Calculations on NaZrVO5 (space group C2/c) with r²SCAN shifted to the HSE06 gap yield a refractive index at 589 nm (at 14° from a) of 1.97, a refractive index at 589 nm (along b) of 2.02 and a refractive index at 589 nm (at 10° from c) of 2.08. With DFT-HSE06, we obtain for K4Ni(N3)6·2H2O (space group P-1, No. 2) a computed least direct gap of 4.03 eV. Calculations on Y4PNS2 (space group P2/m, No. 10) with DFT-r2SCAN yield a field gradient Vzz (P) of -0.48 ×10²¹ V/m², a field gradient's asymmetry (P) of 0.81, a field gradient Vzz (N) of -0.66 ×10²¹ V/m², a field gradient's asymmetry (N) of 0.08, a quadrupole coupling size (N) of 0.324 MHz and a highest NQR line (N) of 0.249 MHz. With DFT-r2SCAN, we obtain for a chemically disordered alloy of Pt3In0.75Mn0.25 (space group Pm-3m, No. 221) a mean sizes of spin moments in atomic spheres (Pt) of 0.06 μB and a mean sizes of spin moments in atomic spheres (Mn) of 4.14 μB. Calculations on MgCa3BaTe5 (space group Cm, No. 8) with DFT-PBEsol yield a lowest optical phonon at the zone centre (negative if imaginary) of 47.23 cm⁻¹, a mean electronic relative permittivity of 7.200 and a long-wavelength refractive index (mean over directions) of 2.683. With DFT-r2SCAN, we obtain for PaCaAsO2 (space group I4mm, No. 107) an electrons per atom (filled shells, As 4p) of 4.0, a band centre from the valence band top (filled shells, As 4p) of -1.67 eV, an electrons per atom (filled shells, O 2p) of 4.7 and a band centre from the valence band top (filled shells, O 2p) of -5.04 eV. Calculations on F vacancy in BaAl(BO3)F2 (space group P-62c) (in the growth that favours it most) with r²SCAN with HSE06 band edges (remark: further charges may be stable) yield a formation energy with Fermi level at valence band top (charge +1) of -4.18 eV, a formation energy with Fermi level at valence band top (charge 0) of 1.84 eV and a formation energy with Fermi level at valence band top (charge -1) of 8.28 eV. Calculations on p-type carriers in WO3 (space group Pbcm, No. 57) with r²SCAN + spin-orbit coupling yield a Seebeck coefficient at 600 K (doping 1e+18 per cm³) of 748 μV/K, a Seebeck coefficient at 600 K (doping 1e+19 per cm³) of 549 μV/K, a Seebeck coefficient at 600 K (doping 1e+20 per cm³) of 352 μV/K and a Seebeck coefficient at 600 K (doping 1e+21 per cm³) of 168 μV/K. Calculations on GaAl3In2P6 (space group Cm, No. 8) with PET-OMAD-S (machine-learned potential) yield a bulk modulus of 68 GPa. With a dielectric-dependent hybrid + spin-orbit coupling, we obtain for the β-(Al0.375Ga0.625)2O3/β-(Al0.25Ga0.75)2O3 heterojunction, coherently strained to (010)-oriented β-Ga2O3 an electron barrier from the first layer into the second of -0.279 eV, a computed first layer's gap of 5.78 eV and a computed second layer's gap of 5.44 eV. With DFT-r2SCAN, we obtain for TiHfCa2P4 (space group P2/m, No. 10) a reflectance (450 nm) of 31 %, a reflectance (550 nm) of 33 %, a reflectance (633 nm) of 44 % and a reflectance (650 nm) of 45 %. With DFT-PBEsol, we obtain for InSb (space group P3m1, No. 156) a lattice constant a of 4.600 Å and a lattice constant c of 7.575 Å. Calculations on the (001) surface of BaAgScSe2S (space group Cmcm) (ending in half a plane of BaAgS over Se, from the bulk band edges) with DFT-r2SCAN yield a surface electron affinity of 2.83 eV. With DFT-r2SCAN, we obtain for Yb3P6O6N8 (space group P-3, No. 147) (absolute temperature 300 K) a frequency below which heat is carried (50%) of 303 cm-1 and a frequency below which heat is carried (90%) of 590 cm-1. With DFT-r2SCAN, we obtain for RhSi3As2 (space group P1, No. 1) a hole mass (at 22° from [111]) of 0.36 m_e, a hole mass (at 10° from [10−1]) of 0.56 m_e and a hole mass (at 18° from b) of 0.84 m_e. Calculations on InBaGe (space group P3m1, No. 156) with DFT-r2SCAN yield a field gradient Vzz (Ba) of 2.55 ×10²¹ V/m², a field gradient's asymmetry (Ba) of 0.00, a quadrupole coupling size (Ba) of 14.5 MHz, a highest NQR line (Ba) of 7.27 MHz, a field gradient Vzz (In) of -0.18 ×10²¹ V/m² and a field gradient's asymmetry (In) of 0.00. With r²SCAN+U shifted to the HSE06 gap, we obtain for TiV3P6O24 (space group R3, No. 146) a refractive index at 589 nm (across c) of 2.47 and a refractive index at 589 nm (along c) of 2.56. Calculations on P42/mnm MgTa2O6(101) on R-3m B(01-12), fit 2 with r²SCAN+rVV10 yield a work of separation of 2.10 J/m², a shortest distance across of 1.43 Å and an interface dipole of -1.52 eV. With DFT-r2SCAN, we obtain for V4MoRu (space group P4/mmm) a computed band gap of 0.00 eV. Calculations on an atomically thin sheet of α-GeS (1 ML) with rev-vdW-DF2 (remark: doubtful: it relaxed to a cell whose proportions differ from the given one's by over 8%) yield a cleavage energy of 0.50 J/m2. Calculations on MnNi3Mg3O8 (space group R-3m, No. 166) with r²SCAN+U shifted to the HSE06 gap yield a refractive index at long wavelengths of 2.02, an electronic permittivity of 4.07, a refractive index at 589 nm of 2.08, a birefringence at long wavelengths of 0.026, a birefringence at 589 nm of 0.027 and a Abbe number of 22. With r²SCAN+U, we obtain for Fe22Ni7O40 (space group P2, No. 3) an energy of formation of -1.61 eV/atom. Calculations on CuCaP2O7 (space group P-1, No. 2) with r²SCAN+U yield a Neel temperature of 12 K, a mean field temperature of 24 K, a Curie Weiss temperature of -23 K, a magnon bandwidth of 12 meV, a fastest magnon speed of 9.4 km/s and a slowest magnon speed of 0.77 km/s. With DFT-r2SCAN, we obtain for neutral Ag_{Ba} in AgBaO2 (space group P4/mmm, No. 123) (32-atom supercell) a mean outward shift of the defect site's first shell of neighbours of 0.037 Å and a largest shift of a host atom of 0.093 Å. Calculations on Pt3Ni7 (space group Pmm2, No. 25) with DFT-HSE06 yield a computed band gap of 0.00 eV. Calculations on AuLa2Te (space group R-3m, No. 166) with r²SCAN+rVV10 yield an energy of formation of -1.27 eV/atom. Calculations on Ba2V5O9 (space group P4/mmm) with r²SCAN+U yield a field gradient Vzz (Ba) of -1.57 ×10²¹ V/m², a field gradient's asymmetry (Ba) of 0.88, a quadrupole coupling size (Ba) of 8.93 MHz and a highest NQR line (Ba) of 5.01 MHz. With DFT-r2SCAN, we obtain for Cr3MnIr12 (space group P4/mmm) a sizes of spin moments (with spin-orbit coupling, Cr) of 2.23 μB, a sizes of spin moments (with spin-orbit coupling, Mn) of 3.43 μB, a sizes of spin moments (with spin-orbit coupling, Ir) of 0.29 μB and a net spin moment (with spin-orbit coupling) of 6.53 μB per formula unit. Calculations on CrF4 (space group P2_1/c, No. 14) with r²SCAN+U+rVV10 yield an energy of formation of -2.56 eV/atom. Experiment gives CrF4 (phase not stated) a formation enthalpy of -2.485 eV/atom (298 K). With optB86b-vdW, we obtain for monticellite (MgCaSiO4) (space group Pnma, No. 62) an energy of formation of -3.13 eV/atom. In the lab, it shows a formation enthalpy of -2261.9 kJ/mol (298 K). With r²SCAN+U, we obtain for CrAlF6 (space group R-3, No. 148) (absolute temperature 600 K) a lattice thermal conductivity (a) of 6.4 W/(m K), a lattice thermal conductivity (b) of 6.4 W/(m K) and a lattice thermal conductivity (c) of 9.5 W/(m K). With DFT-r2SCAN, we obtain for AuSrBaGe3 (space group Fmmm, No. 69) a mean Bader charge (Ba) of 1.29 e, a mean Bader charge (Sr) of 1.41 e, a mean Bader charge (Au) of -0.95 e and a mean Bader charge (Ge) of -0.59 e.